Calculated properties

| Crystal | Symmetry | Case | Method | Remark | Result |
|---|---|---|---|---|---|
| Si7C6Ge | R3m, rhombohedral | at 2 GPa | r2SCAN-L | doubtful: the average over energy may be far from the value at the Fermi level itself, and can even change the other way | DOS near E_F (about ±0.4 eV) 0.119 states/eV per atom |
| MgPdPtZn | I-4m2, tetragonal | - | DFT (r2SCAN) | - | Pd quadrupolar coupling constant C_Q (absolute value) 97.7 MHz; position of the highest-frequency peak in the palladium NQR spectrum 29.3 MHz; principal EFG component V_zz at the Zn site -1.84 ×10²¹ V/m²; quadrupole asymmetry parameter for zinc 0.00; Zn quadrupolar coupling constant C_Q (absolute value) 5.41 MHz; position of the highest-frequency peak in the zinc NQR spectrum 1.62 MHz |